Computed values

Task: estimate the r²SCAN+rVV10 result for Ti8N5 in P-4m2.
Answer: work of adhesion to sapphire(0001) (r2SCAN+rVV10) 2.54 J m-2 and wetting ratio on sapphire(0001) (r2SCAN+rVV10) 0.46